Calculated properties

CsK₃Au₂BiSb (Pm, monoclinic); DFT-PBEsol; conduction-band effective mass: 0.31 m0
Ca₂GdO₃ (calcium gadolinium oxide) (P3̄m1, trigonal); DFT-r2SCAN; Fermi-level DOS projected onto Ca 3d orbitals (per eV per Ca atom): 0.086; Fermi-level DOS projected onto Gd 5d orbitals (per eV per Gd atom): 0.63; Fermi-level DOS projected onto Gd 4f orbitals (per eV per Gd atom): 0.11; Fermi-level DOS projected onto O 2p orbitals (per eV per O atom): 0.030
Ti-Pd-Zn compound TiPd₃Zn (C2/c, monoclinic); DFT-r2SCAN; worst-axis resistivity scaling figure of merit ρ0 × λ: 25.4 ×10⁻¹⁶ Ω m²
InSnAsSe (P3m1, trigonal); r2SCAN+rVV10; me* in the ab plane: 0.20 m0; electron mass parallel to the c-axis: 0.080 m0
Hf₄C₃As (P6₃/mmc, hexagonal); DFT-r2SCAN; worst-axis resistivity scaling figure of merit ρ0 × λ: 91.8 ×10⁻¹⁶ Ω m²
TaN(100) (Fm3̄m) grown on CdS(112̄0) (P6₃mc); r2SCAN+rVV10; closest atomic contact across the interface: 2.56 angstrom; interface dipole: -1.52 eV
Sc-Au-Ga compound Sc₅Au₂Ga₂ (Cmce, orthorhombic); DFT-r2SCAN; interband ε2 at 0.5 eV: 63; interband ε2 at 0.75 eV: 63; interband ε2 at 1 eV: 48; interband ε2 at 1.25 eV: 32; interband ε2 at 1.5 eV: 20; interband ε2 at 2 eV: 12
Sc-Ir-Ga-Sn compound Sc₃IrGa₃Sn₂ (P6̄2m, hexagonal); DFT-r2SCAN; bulk elastic modulus: 91 GPa